Calculated properties

crystal & space group & system & functional & μ_e (AMSET, 600 K) [cm² V⁻¹ s⁻¹] & electron mobility μ_e at 600 K along the second-highest-mobility axis (AMSET) [cm² V⁻¹ s⁻¹] & fraction of electron scattering due to polar phonons in the pure crystal at 600 K [%] & polar optical phonon scattering rate of electrons in the pure crystal at 600 K [per ps] & electron mobility at n = 10¹⁹ cm⁻³ and 600 K (AMSET) [cm² V⁻¹ s⁻¹] & AMSET n-type conductivity at 600 K for n = 10¹⁹ cm⁻³ [S/cm] \\
\hline
Tl2ZnSiTe4 & I-42m & temperature: 600, bands: hse06, carriers: electrons, doping: 19 & AMSET without the carriers' screening of phonons (r2SCAN's bands fitted to HSE06's, with spin-orbit coupling) & 14 & 14 & 97 & 228.8 & 14 & 23 \\